{"formula": "MnPtIrO6", "sg": "P-31c", "xc": "DFT (r2SCAN)", "⟨μ_spin(Mn)⟩ within atomic spheres [μB]": 3.76}
{"formula": "Sc2TiCo2", "sg": "C2/c", "xc": "DFT (r2SCAN)", "⟨μ_spin(Co)⟩ within atomic spheres [μB]": 0.20}